Simulation summary

At the r2SCAN+U, harmonic level, V6Ca10O25 in #174 shows a lowest optical phonon at Γ (negative if imaginary) by r2SCAN+U of -19 cm⁻¹, a highest phonon at Γ without the LO shift by r2SCAN+U of 956 cm⁻¹, a lowest phonon among the waves that double the cell (negative if imaginary) by r2SCAN+U of 33 cm⁻¹, a most imaginary phonon (negative, or 0 if there is none) by r2SCAN+U of -19 cm⁻¹ and a top of the phonon spectrum by r2SCAN+U of 956 cm⁻¹.